At the WC level, PdAuSn4 (P4/mmm, tetragonal) shows a cell volume V of 141.7 Å³, a number of atoms in the cell of 6 and a volume per atom of 23.61 Å³.
At the LDA level, Tl2TeCl6 (Fm-3m, cubic) shows a cell volume V of 915.3 Å³ and a number of atoms in the cell of 36.
According to SevenNet-0 (machine-learned potential), AgCu5Sn2 (Pm, monoclinic) has a cell volume V (Z = 1) of 122.6 Å³ and a volume per atom of 15.33 Å³.
At the vdW-DF3-opt2 level, Nb2Co (I4/mcm, tetragonal) shows a cell volume V of 183.0 Å³, a number of formula units Z of 4 and a volume per atom of 15.25 Å³.
At the GGA-PBEsol level, Ta3NbAs2P2 (Cm, monoclinic) shows a cell volume V of 260.1 Å³ and a number of formula units Z of 2.
At the r2SCAN+U level, Mn2Sn3O8 (C2/m, monoclinic) shows a cell volume V (Z = 2) of 338.3 Å³.
At the r2SCAN+U level, Mn2FeOF5 (Pmn2_1, orthorhombic) shows a cell volume V of 221.9 Å³ and a number of formula units Z of 2.
According to r²SCAN, TaNb4 (I4/m) has a cell volume V (10 atoms) of 180.2 Å³ and a volume per atom of 18.02 Å³.
According to GGA-PBEsol, monoclinic Cd3TeO6 has a cell volume V (Z = 2) of 252.1 Å³ and a volume per atom of 12.61 Å³.
At the GGA-PBEsol level, Ti4GaSn (P-6m2, hexagonal) shows a cell volume V (Z = 1) of 100.2 Å³.
According to r²SCAN, MgCuO2 (Cmme, orthorhombic) has a cell volume V of 149.8 Å³ and a number of atoms in the cell of 16.
According to B3LYP, Cr3Si-type Mo3Al has a cell volume V (Z = 2) of 122.6 Å³.